Calculated properties

We ran PET-OMat-S (machine-learned potential) on FeLa3C3 (Cmcm, no. 63) and found that its volume of the conventional unit cell is 518.0 Å³ and its number of atoms in the cell is 28.
When Ga2Al3Sb5 (C2) is calculated with GGA-PBEsol, the volume of the unit cell is 580.7 Å³, the number of formula units Z is 2 and the volume per atom is 29.03 Å³.
When Rh2CoTe2Se2 (Imma, no. 74) is calculated with PET-OMAD-S (machine-learned potential), the conventional cell volume (28 atoms) is 561.7 Å³.
We ran GGA-PBE on B1 cadmium sulfide and found that its volume of the conventional unit cell (Z = 4) is 165.2 Å³.
We ran r2SCAN+rVV10 on Zn4SrTe5 (P3m1, no. 156) and found that its unit cell volume (20 atoms) is 631.4 Å³ and its volume per atom is 31.57 Å³.
We ran MACE-MPA-0 (machine-learned potential) on InScN2 (C2/m, no. 12) and found that its volume of the unit cell is 293.2 Å³ and its number of formula units Z is 6.
We ran r²SCAN on ZrOSe (F-43m, no. 216) and found that its unit cell volume (Z = 4) is 212.5 Å³.
When WMo3O12 (Cm, no. 8) is calculated with GGA-PBEsol, the unit-cell volume (32 atoms) is 447.1 Å³ and the volume per atom is 13.97 Å³.